{"formula": "LaMgAg", "sg": "P-62m", "xc": "r²SCAN", "Eliashberg coupling constant λ": 0.67, "relative contribution of the three lowest phonon branches to λ [%]": 28, "superconducting critical temperature T_c [K]": 2.1, "superconducting critical temperature T_c (anisotropic calculation) [K]": 2.2, "McMillan T_c [K]": 2.4, "Allen–Dynes T_c [K]": 2.4}
{"formula": "PbZn4S3Se2", "sg": "R3m", "xc": "vdW-DF-cx", "harmonic average of the effective mass of holes over crystal directions [m₀]": 0.502}
{"formula": "Br2 Cd1 O2 Pb1 Sr1", "sg": "#8", "case": "at a temperature of 300 K", "xc": "r²SCAN", "50% thermal conductivity accumulation frequency [cm^-1]": 39, "90% thermal conductivity accumulation frequency [cm^-1]": 288}
{"formula": "O5 Sn1 Sr2 Zn1", "sg": "#36", "xc": "r²SCAN", "remark": "signs depend on the cell's orientation", "electro-optic coefficient r23 [pm/V]": 3.40, "electro-optic coefficient r33 [pm/V]": 2.31, "electro-optic coefficient r13 [pm/V]": 2.07, "electro-optic coefficient r42 [pm/V]": 1.04, "electro-optic coefficient r51 [pm/V]": 0.01}
{"formula": "HfN(100) [Fm3̄m]/InNbO₄(010) [P2/c] interface", "xc": "r2SCAN+rVV10 with HSE06 band edges", "remark": "this method failed a lab check: a barrier's change between two metals on one substrate", "electron barrier height [eV]": 0.610, "hole barrier height [eV]": 4.26}
{"formula": "Cs1 Lu1 Se2", "sg": "#164", "xc": "GGA-PBEsol", "lowest q = 0 optical phonon frequency ν_opt (minus sign if imaginary) [cm^-1]": 44.19, "mean κ_lat (T = 300 K) [W/(m·K)]": 2.281, "κ_L (⊥ c, 300 K) [W/(m·K)]": 2.649, "lattice contribution to the c-axis thermal conductivity at room temperature [W/(m·K)]": 1.546, "average lattice thermal conductivity of the isotopically pure crystal at room temperature [W/(m·K)]": 2.301}
{"formula": "Hf3Co4As4", "sg": "Pm", "xc": "r²SCAN", "volume per atom [Å³ per atom]": 15.6}
{"formula": "Al2 Mn1 Pd1", "sg": "#123", "xc": "r²SCAN", "EFG tensor eigenvalue V_zz for Mn [×10²¹ V/m²]": -1.99, "asymmetry parameter of the electric field gradient at Mn": 0.00, "magnitude of e²qQ/h at the Mn site [MHz]": 15.9, "highest NQR transition frequency for Mn [MHz]": 4.77, "EFG tensor eigenvalue V_zz for Pd [×10²¹ V/m²]": 5.26, "asymmetry parameter of the electric field gradient at Pd": 0.00}
{"formula": "Au1 Ca1 H1", "sg": "#63", "xc": "HSE06", "calculated bandgap [eV]": 0.00}
{"formula": "Co6 In1 Y12", "sg": "#204", "xc": "r²SCAN", "EFG tensor eigenvalue V_zz for Y [×10²¹ V/m²]": -3.78, "asymmetry parameter of the electric field gradient at Y": 1, "EFG tensor eigenvalue V_zz for Co [×10²¹ V/m²]": -5.00, "asymmetry parameter of the electric field gradient at Co": 0.94, "magnitude of e²qQ/h at the Co site [MHz]": 50.8, "highest NQR transition frequency for Co [MHz]": 9.84}
{"formula": "Ga1 Nb1 O4", "sg": "#216", "xc": "GGA-PBEsol", "bulk modulus K [GPa]": 91}
{"formula": "Pt3 Sc2 Si2", "sg": "#55", "xc": "r²SCAN", "formation energy per atom [eV/atom]": -1.27}
{"formula": "AcIr2Ge2", "sg": "P4/nmm", "xc": "r²SCAN", "modulus of rigidity (G) [GPa]": 57, "E [GPa]": 151}
{"formula": "Nb2 O7 Sn2", "sg": "#45", "xc": "r²SCAN", "net magnetic moment μ [Bohr magnetons per atom]": 0.00}
{"formula": "urusovite CuAlO(AsO₄)", "xc": "r2SCAN and HSE06", "clamped-ion dielectric permittivity ε(∞)": 2.88, "vibrational part of the static dielectric constant": 2.95, "refractive index (RI)": 1.70, "n_max − n_min": 0.091, "reflectance in the transparent region below the gap": 0.067, "electronic part of the polarisability (α_el) [Å³ per formula unit]": 9.56, "expt.": "refractive index = 1.672 (at 589 nm, least principal value)"}
{"formula": "N3 Zr4", "sg": "#221", "xc": "r²SCAN", "calculated bandgap [eV]": 0.00}
{"formula": "Ge1 O8 Zr3", "sg": "#121", "case": "+0.8% uniaxial deformation along [001]", "xc": "HSE06", "a-axis length [Å]": 4.995, "unit cell dimension c [Å]": 10.54, "mass per unit volume [g/cm3]": 5.990, "average nearest-neighbour interatomic distance [Å]": 1.940, "shortest center-to-vertex distance in the Zr coordination polyhedron [Å]": 2.040, "longest Zr–neighbour distance in the first coordination sphere [Å]": 2.227, "expt.": "unstrained Ge1 O8 Zr3 (I-42m): a = 5.005, c = 10.55 Å (neutron diffraction)"}
{"formula": "H-phase Ti₂AlN", "xc": "r²SCAN", "energy released on reaction with solid magnesium [eV per Mg atom]": 0.00, "first-step mass gain due to Mg uptake [%]": 0.0}
{"formula": "amorphous Sb25Te75", "xc": "r2SCAN+D3", "remark": "a learned potential made the glass", "per-atom formation energy [eV/atom]": 0.029}
{"formula": "As4SO7", "sg": "P-1", "xc": "HSE06+D3", "calculated minimum vertical band gap [eV]": 4.552}
{"formula": "C₂₀H₁₄F₂N₂", "sg": "#14", "xc": "r2SCAN+rVV10", "hole effective mass perpendicular to the ab plane [m₀]": 0.27, "hole mass along the a-axis [m₀]": 2.6}
{"formula": "Co₂AlSi₂(0001) [P3̄m1]/Cu(111) [Fm3̄m] junction", "xc": "r2SCAN+rVV10", "ideal work of separation [J m⁻²]": 3.05, "shortest interatomic distance across the interface [Å]": 2.23, "contact potential difference [eV]": 0.139}
{"formula": "In3 Ni2 Y3", "sg": "#189", "case": "(101̄0) face, spin-restricted", "xc": "r²SCAN", "electron work function [eV]": 3.82}
{"formula": "Ge1 O4 Th1", "sg": "#141", "xc": "phonons at Γ and the response to a field (r2SCAN)", "static dielectric constant ε_s (AMSET input)": 13.7, "effective polar phonon energy [meV]": 63}